Computed values

Calculations on Sc2Co3Ir3B4 in P6/mmm (+3.38% shear strain between [1-100] and [0001]) with mBEEF yield a magnetic moment per atom of 0.13 μB per atom.
With r2SCAN+U, we obtain for the (01-12) facet of barium manganate(V) (Ba3Mn2O8) in No. 166 (top layer O, then Ba, from the bulk band edges) a conduction band minimum below the vacuum level of 2.62 eV.